First-principles data

wurtzite AlN / r²SCAN0 / rigidity modulus μ of the isotropic aggregate 139 GPa / isotropic modulus of elasticity E 345 GPa / effective isotropic Poisson ratio 0.241 / elastic constant C11 429 GPa / elastic constant C12 147 GPa / elastic constant C13 113 GPa [lab value: shear modulus 131 GPa, Young's modulus 308 GPa (298 K), Poisson's ratio 0.25 (ceramic, 298 K), C11 411 GPa (wurtzite, single crystal, Brillouin scattering), C12 149 GPa, C13 98.9 GPa (single crystal, ultrasonic pulse-echo)]